We ran r²SCAN+U on the barium manganese scandium oxide Ba₄Mn₃ScO₁₂ (R3̄m, No. 166) and found that its bulk elastic modulus is 125 GPa.

We ran r²SCAN+rVV10 with dielectric-dependent hybrid r²SCAN band edges on F-43m ZnSe(100) on F-43m GaP(100), fit 2 and found that its barrier height for holes going from ZnSe to GaP is -0.31 eV.

We ran r²SCAN + spin-orbit coupling on p-type transport in barium tin sulfide BaSnS₂ (P2₁/c, No. 14) and found that its largest ratio of power factor to scattering time at 300 K with a thermopower of at least 100 μV/K in magnitude is 6.5 ×10¹⁰ W/(m K² s).

When intermetallic VCu₂Zn (Pmma, No. 51) is calculated with r2SCAN meta-GGA, the largest atomic magnetic moment is 1.79 Bohr magnetons, the magnetization is 0.00 T, the absolute value of the spin polarization at E_F is 0.00 % and the E(lowest non-FM order) − E(FM) is -190 meV per magnetic atom.

We ran GFN1-xTB (tight binding) on In₅As₄Sb (R3m, No. 160) (under an applied pressure of 2 GPa) (remark: without LO-TO splitting) and found that its highest Γ-point phonon frequency is 247 cm⁻¹.

We ran r²SCAN+rVV10 on TaTlSBr₄ (C2, No. 5) and found that its electron mass parallel to the c-axis is 0.56 m0, its electron m* (∥ b) is 5.0 m0 and its electron effective mass m* parallel to the reciprocal axis a* is 15 m0.

We ran DFT (PBEsol) on intermetallic Pd₂AlPb₃ (Fmm2, No. 42) and found that its density is 11.24 g/cm^3, its mean nearest-neighbour (NN) spacing is 2.821 Å, its cell length a is 5.720 Å, its unit-cell parameter b is 9.191 Å, its c is 9.685 Å and its average distance from the Al site to its 15 nearest neighbors is 3.306 Å.

When Ni₂Ir₂GeSi (P4mm, No. 99) is calculated with DFT (PBEsol), the lowest Γ-point phonon frequency excluding acoustic modes (imaginary reported as negative) is 75.75 cm⁻¹.

When C₁₃H₁₆BF₂NO₃ (P1, No. 1) is calculated with r²SCAN+rVV10, the ΔE_f is -0.47 eV atom⁻¹.

We ran r2SCAN meta-GGA on RuLaSiN (P4/nmm, No. 129) and found that its unscreened Drude plasma energy is 2.48 eV, its minimum unscreened plasma energy over polarizations is 2.40 eV, its energy of the lowest plasmon mode is 14.75 eV, its solar absorptivity of the opaque material is 56 %, its VLT (10 nm film) is 38 % and its bandwidth of hyperbolic dispersion is 0.00 eV.

When a (112̄0) slab of barium tin fluoride BaSnF₆ (R3̄, No. 148) (terminated by F over F, F and BaSn) is calculated with r2SCAN meta-GGA, the shift of the outer F atoms toward the vacuum, relative to the slab midplane is -0.05 Å.

We ran r²SCAN+rVV10 shifted to the HSE06 gap on the magnesium mercury cadmium selenide MgHgCd₂Se₄ (I4̄2m, No. 121) and found that its ordinary index n_o at 589 nm (E ⊥ c) is 2.75 and its refractive index for 589 nm light polarised parallel to the c-axis is 2.74.

We ran HSE06 hybrid DFT on the titanium niobium oxide TiNbO₄ (P2₁/c, No. 14) and found that its largest magnitude of the magnetisation integrated over one Ti-centred atomic sphere is 0.67 Bohr magnetons.

We ran r2SCAN meta-GGA on the yttrium rhodium silicide Y₂RhSi₂ (P4/mbm, No. 127) and found that its Y 4d orbital occupancy per atom is 2.2, its Y 4d-band center vs. E_F (occupied states) is -2.29 eV, its Rh 4d orbital occupancy per atom is 8.3, its Rh 4d-band center vs. E_F (occupied states) is -2.46 eV, its Si 3p orbital occupancy per atom is 2.9 and its Si 3p-band center vs. E_F (occupied states) is -2.85 eV.

We ran r2SCAN meta-GGA on intermetallic Y₃Ni₄Sn₂ (C2/m, No. 12) and found that its ⟨V_Bader⟩(Y) is 16.3 Å^3, its ⟨V_Bader⟩(Ni) is 18.4 Å^3 and its ⟨V_Bader⟩(Sn) is 25.7 Å^3.

When WN (0001) covered by HfW₂ (111) is calculated with r²SCAN+rVV10, the work per unit area to separate the interface into two free surfaces is 6.74 J/m2, the shortest distance across the interface is 2.59 Å and the Φ(HfW₂) − Φ(WN) is 0.18 eV.

We ran r²SCAN+rVV10 with HSE06 band edges on Im-3m W(110) on F-43m AlP(110) (remark: this method failed a lab check: a barrier's change between two metals on one substrate) and found that its Schottky barrier to the conduction band is 0.40 eV and its Schottky barrier to the valence band is 1.87 eV.

When intermetallic AuIn₂Ga (R3m, No. 160) is calculated with r2SCAN meta-GGA, the Re(ε) at 633 nm is -25 and the imaginary part of the dielectric function at 633 nm is 19.

When MnCr2V3(PO4)6 (P1) is calculated with HSE06 hybrid DFT, the calculated smallest valence-to-conduction band separation at the same k-point is 1.60 eV.

When ZnB₂S₄O₁₆ (P2₁/c, No. 14) is calculated with r2SCAN meta-GGA, the first-neighbor distance r(S–O) is 1.42 Å, the first-neighbor distance r(B–O) is 1.45 Å and the first-neighbor distance r(Zn–O) is 2.01 Å.

When the copper gallium aluminum sulfide Cu₂GaAlS₄ (I4̄, No. 82) is calculated with r2SCAN meta-GGA, the effective hole mass parallel to the ab plane is 1.4 m0 and the hole effective mass along the c axis is 0.93 m0.

We ran r²SCAN with HSE06 band edges on a V_F center in cesium beryllium fluoride Cs₂BeF₄ (P2₁/c, No. 14) (atomic position 4e: 0.03, 0.66, 0.42) and found that its ZPL (h⁺ capture at q = 0) is 7.06 eV, its Franck-Condon shift d_FC for capture of a hole by a center of charge 0 is 1.56 eV, its avg. phonon energy (h⁺ capture at q = 0) is 63 meV, its classical hole capture barrier (q = 0) is 4.84 eV, its free-to-bound emission peak (radiative hole capture, initial q = 0) is 5.50 eV and its emission bandwidth at 300 K for hole capture by a center of charge 0 is 0.81 eV.

We ran r2SCAN meta-GGA on AuSr₂Ge₂Si (Fmmm, No. 69) and found that its Re(ε) at 633 nm is 11 and its imaginary part of the dielectric function at 633 nm is 16.

We ran r²SCAN+rVV10 with HSE06 band edges on a V_O center in C₅H₅AgClN₃O₃ (P2₁2₁2, No. 18) (4c position, (x, y, z) = (0.12, 0.91, 0.34), μ_i fixed by equilibrium with the crystal's decomposition products) (remark: further charges may be stable; Its formation energy is below zero at every Fermi level, so either the crystal takes up this defect in bulk, or a competing phase that would limit it isn't listed) and found that its formation energy (charge +1, Fermi level at VBM) is -0.58 eV and its formation energy (charge 0, Fermi level at VBM) is -0.80 eV.

We ran r²SCAN + spin-orbit coupling on p-type transport in sodium copper selenide NaCuSe (P4/nmm, No. 129) (remark: The undoped crystal's own electrons and holes change the coefficient by 10 μV/K or more up to 10¹⁸ per cm³ at 600 K and up to 10¹⁹ at 900 K, and the second set's often at heavier doping and lower temperature too. Those values, of which some even have their sign reversed, hang on the gap, and on giving electrons and holes the same relaxation time. r2SCAN usually makes a gap too narrow. HSE06 gives these bands a gap of 1.16 eV) and found that its maximum PF/τ at 300 K is 15 ×10¹⁰ W/(m K² s), its maximum PF/τ at 600 K is 39 ×10¹⁰ W/(m K² s) and its maximum PF/τ at 900 K is 59 ×10¹⁰ W/(m K² s).

When the barium copper silver germanide BaCuAgGe₂ (I4̄m2, No. 119) is calculated with r2SCAN meta-GGA, the CIELAB lightness L* is 71, the CIELAB red-green coordinate a* is 5, the CIE b* is -2 and the chroma C* is 5.

We ran r²SCAN+rVV10 on C₇H₅ONS (P2₁, No. 4) and found that its n-type DOS effective mass is 4.8 m0, its effective density of states for electrons at T = 300 K is 2.6e+20 per cm³, its energy separation to the next conduction band is 0.00 eV, its effective mass of holes is 6.6 m0, its m*_DOS,h is 11 m0 and its VB effective density of states at 300 K is 8.8e+20 per cm³.

When the cesium barium uranium selenide Cs₂BaU₂Se₇ (I4/mmm, No. 139) is calculated with r²SCAN+rVV10, the energy above the convex hull is 21 meV atom⁻¹, the crystal binding energy relative to isolated atoms is 4.50 eV atom⁻¹, the density is 5.65 g/cm^3 and the SOC-corrected formation energy is -1.626 eV atom⁻¹.

We ran r2SCAN meta-GGA on intermetallic Sc₄AgZnAl₂ (R3̄m, No. 166) and found that its interband ε_2 at 0.5 eV is 53, its interband ε_2 at 0.75 eV is 14, its interband ε_2 at 1 eV is 14, its interband ε_2 at 1.25 eV is 21, its interband ε_2 at 1.5 eV is 27 and its interband ε_2 at 2 eV is 18.

When Ca2ZrTiGe2O10 (P-1) is calculated with r2SCAN meta-GGA, the ΔE_f is -2.92 eV atom⁻¹.

We ran r²SCAN+D3(BJ) on the lutetium lead iodide Lu₂PbI₂ (R3̄m, No. 166) and found that its lowest Γ-point phonon frequency excluding acoustic modes (imaginary reported as negative) is 55.87 cm⁻¹.

When intermetallic InGa₂Sn (Pmmn, No. 59) is calculated with r2SCAN meta-GGA, the Ga 4p orbital occupancy per atom is 1.9, the Ga 4p-band center vs. E_F (occupied states) is -3.68 eV, the Sn 5s orbital occupancy per atom is 1.4, the Sn 5s-band center vs. E_F (occupied states) is -6.74 eV, the Sn 5p orbital occupancy per atom is 2.3 and the Sn 5p-band center vs. E_F (occupied states) is -3.08 eV.